Crystal, Symmetry, Case, Theory, Remark, Result, experimental value
MnRbSb, "P4/nmm, No. 129", fixed RbMnBi cell, LDA, -, computed band gap E_g 0.00 eV, -
Zr₂NpF₁₁, "Ibam, No. 72", -, r2SCAN+U, -, Np magnetic moment 3.51 μ_B, -
Sn₂Cu₂Ni, "P6̄m2, No. 187", fixed PdCu₂Sn₂ cell, HSE12s, -, density of states within about 0.2 eV of the Fermi energy 0.246 states/eV per atom, -
orthorhombic W₃Al₂O₁₂, -, -, r2SCAN, -, stiffness coefficient c11 87.3 GPa; stiffness coefficient c12 16.4 GPa; stiffness coefficient c13 12.2 GPa; stiffness coefficient c22 144 GPa; stiffness coefficient c23 44.7 GPa; stiffness coefficient c33 131 GPa, -
C5H6AgClN2O4, P-1, -, r2SCAN+rVV10, -, vib. free energy (50 K) 180 meV per atom; vib. free energy (100 K) 178 meV per atom; vib. free energy (200 K) 169 meV per atom; vib. free energy (298 K) 156 meV per atom; vib. free energy (600 K) 94 meV per atom; vib. free energy (1000 K) -29 meV per atom, -
cubic tantalum nitride (100) covered by ferroelectric orthorhombic hafnium oxide (100), -, -, r2SCAN+rVV10, this method missed its lab check, ion-clamped dielectric constant of the film perpendicular to its plane 4.64, -
NiCu, P63/mmc, -, r2SCAN, -, d_NN(Cu–Cu) 2.48 Å; d_NN(Ni–Ni) 2.48 Å, -
Mg₄Y₂C₃Se, "P2/c, No. 13", -, r2SCAN, -, formation energy per atom -0.48 eV/atom, -
orthorhombic CaGe₂O₅, -, "nitrogen on the oxygen site (NO), Wyckoff position 4h (0.16, 0.07, 0.5)", r2SCAN with HSE06 band edges, further charges may be stable, (-/0) charge transition level above the VBM 2.62 eV; (-/0) charge transition level below the CBM 2.26 eV, -
Al₃Ag₄, "I4mm, No. 107", (001)-plane biaxial strain: -1.2%, PBEsol, doubtful, density of states within about 0.2 eV of the Fermi energy 0.362 states/eV per atom, -
Sb₃Ga₃N₅As, "P3m1, No. 156", 1 GPa, r2SCAN+D3(BJ), -, volume 17.0 Å³ per atom, -
Sr₂AlGeRu₂O₁₀, "P2/c, No. 13", -, r2SCAN, -, incompressibility 127 GPa, -
cubic MoNa₂O₄, -, -, BLYP, -, formation energy per atom -2.25 eV/atom, formation enthalpy = -364 kcal/mol (298 K)
LaKSiSe₄, "P2₁, No. 4", 300 K, r2SCAN+rVV10, -, frequency at which the normalised accumulated lattice thermal conductivity for 100 nm crystallites reaches 50% 29 cm-1; frequency at which the normalised accumulated lattice thermal conductivity for 100 nm crystallites reaches 90% 139 cm-1, -
ordered Mg₂Ge₀.₅Si₀.₅, "P4/mmm, No. 123", -, HSE06, -, computed band gap E_g 0.44 eV, -
Co₃HfSc₂, "P3̄m1, No. 164", -, r2SCAN, -, magnitude of m_s(Sc) with SOC 0.31 μ_B; magnitude of m_s(Hf) with SOC 0.28 μ_B; magnitude of m_s(Co) with SOC 1.19 μ_B; net spin moment μ_S from a spin-orbit calculation 1.43 μB per formula unit, -